Simulation summary

r2SCAN predicts that CaAg4Zn2 (I4/mmm) has an ε_2^inter(0.5 eV) of 69, an ε_2^inter(0.75 eV) of 46, an ε_2^inter(1 eV) of 41, an ε_2^inter(1.25 eV) of 37, an ε_2^inter(1.5 eV) of 23 and an ε_2^inter(2 eV) of 10.
SevenNet-l3i5 (machine-learned potential) gives Ti2CrRu (Fm-3m) (remark: without LO-TO splitting) an ω_max(Γ) of 214 cm^-1.
r2SCAN gives W2Ru3Os3 (Pm) a CIE 1976 lightness of 80, a CIELAB a* of -1, a b* coordinate in CIELAB colour space of -2 and a CIELAB chroma C* of 2.
r2SCAN predicts that Hf4TlGaPbN2 (P3m1) has a mean atomic volume of 17.6 Å³ per atom.
r2SCAN+rVV10 gives Im-3m Ta(110) deposited on F-43m YNiSb(110) a minimum atom–atom distance between film and substrate of 2.50 Å and a potential step due to the interface dipole of 1.75 eV.
PBEsol+DMFT gives NbRu4Al3 (Cmmm) a largest paramagnetic-state d-shell local moment at long times of 0.056 Bohr magnetons, a largest instantaneous d-electron local moment of 1.664 Bohr magnetons and a quasiparticle mass renormalization of 1.130.
r2SCAN+rVV10 gives BaAgScTe3 (Cmcm) an electron effective mass along a of 0.36 m_0, an effective electron mass in the b direction of 1.4 m_0 and an electron effective mass along the c axis of 1.5 m_0.
r2SCAN+SOC predicts that conduction electrons in NaSmSe2 (R-3m) has a maximum PF/τ at 300 K of 12 ×10¹⁰ W/(m K² s), a maximum PF/τ at 600 K of 33 ×10¹⁰ W/(m K² s) and a maximum PF/τ at 900 K of 59 ×10¹⁰ W/(m K² s).